C6H6N2O3 (P-1) / r2SCAN+rVV10 / bulk modulus B 18 GPa
AuIn3P2Te2 (P-4m2) / DFT (PBEsol) / average volume per atom 28.9 Å3/atom
CsGdS2 (R-3m) / r2SCAN+rVV10 / mean combined spin moment of each Gd atom and the polarization it induces 7 μB
Al4Cu15Sn (P4/mmm) / r2SCAN meta-GGA / Cu 3d contribution to N(E_F) in states per eV per Cu atom 0.082 / Al 3p contribution to N(E_F) in states per eV per Al atom 0.46 / Sn 5s contribution to N(E_F) in states per eV per Sn atom 0.057 / Sn 5p contribution to N(E_F) in states per eV per Sn atom 0.44